Simulation summary

crystal	symmetry	functional	result
Au3PSe4	I-42m, no. 121	hybrid DFT (HSE06)	unit cell volume (16 atoms) 392.3 Å³
Hg2Se	Cmcm, no. 63	r²SCAN+D4	unit cell volume (12 atoms) 332.3 Å³
HfTe3Se	Ama2, no. 40	hybrid DFT (HSE06)	unit cell volume 600.5 Å³; number of formula units Z 4; volume per atom 30.03 Å³
Mg3Fe9O16	C222, no. 21	PBE+U	unit cell volume 625.5 Å³; number of formula units Z 2
Ag2MgSiSe4	I-4, no. 82	HSEsol	unit cell volume 391.2 Å³; number of atoms in the cell 16; volume per atom 24.45 Å³
AlIn2N2P	P3m1	SevenNet-l3i5 (machine-learned potential)	unit cell volume (6 atoms) 99.05 Å³
hexagonal-diamond Ge	P63/mmc, no. 194	GFN1-xTB (tight binding)	unit cell volume 97.38 Å³; number of atoms in the cell 4; volume per atom 24.34 Å³
cubic double perovskite Ba2BiTaO6	-	PET-OMat-S (machine-learned potential)	unit cell volume (Z = 4) 655.4 Å³; volume per atom 16.38 Å³
Ca2Ga3Ge	P3m1	r²SCAN+rVV10	unit cell volume (6 atoms) 134.2 Å³
NiPO4	C2, no. 5	r²SCAN+U	unit cell volume 148.7 Å³; number of atoms in the cell 12
Ca8Gd15AgO32	C2/m, no. 12	DFT (r2SCAN)	unit cell volume (112 atoms) 1829 Å³; volume per atom 16.33 Å³
ZrTiSe4	C2/m, no. 12	DFT (r2SCAN)	unit cell volume 606.5 Å³; number of atoms in the cell 24; volume per atom 25.27 Å³